Computed values

crystal, space group, theory, result
Li3Ga2, R-3m, MACE-MPA-0 (machine-learned potential), unit cell volume (hexagonal axes) 227.0 Å³; number of atoms in the cell 15
TaCuSe3, Pnma, r2SCAN meta-GGA, volume of the unit cell 449.4 Å³; number of formula units Z 4; volume per atom 22.47 Å³
HfZrCTe, P-3m1, r2SCAN meta-GGA, conventional cell volume (8 atoms) 143.2 Å³
Pb2RuSrO6, R-3, OFR2, unit-cell volume (hexagonal axes) 438.2 Å³; number of atoms in the cell 30
Hg2Ru6Ta11, Cmmm, r2SCAN meta-GGA, unit cell volume (Z = 2) 649.8 Å³; volume per atom 17.10 Å³
MgNi4In, F-43m, GGA-PBE, unit cell volume (Z = 4) 326.4 Å³; volume per atom 13.60 Å³
TiKCl3, C2/m, r²SCAN+U+rVV10, volume of the unit cell (Z = 4) 507.6 Å³
Bi2Sn4Cu5Au, Cm, GGA-PBEsol, unit cell volume (24 atoms) 478.2 Å³; volume per atom 19.92 Å³
Ga2InPAs2, Cm, GGA-PBEsol, cell volume (12 atoms) 281.8 Å³
CuAuRhY, Pmmm, optB88-vdW, unit cell volume (4 atoms) 69.22 Å³
TiGe, P63/mmc, DFT-LDA, conventional cell volume (4 atoms) 81.59 Å³; volume per atom 20.40 Å³
Al2AsSb, P-4m2, SevenNet-0+D3(BJ) (machine-learned potential), cell volume V 102.4 Å³; number of formula units Z 1; volume per atom 25.61 Å³